When MnNiK2Cl6 [P4/m, #83] (transition: Néel) is calculated with PBE+U linear response, the θ_CW (linear response) is -155 K, the spin-wave bandwidth (linear response) is 79 meV and the spin-wave velocity v_sw from linear-response theory is 9.3 km/s.